Calculations on K2MgF4 in I4/mmm with HSE06 hybrid DFT yield a theoretical smallest valence-to-conduction band separation at the same k-point of 8.99 eV and a theoretical band gap with SOC of 8.83 eV.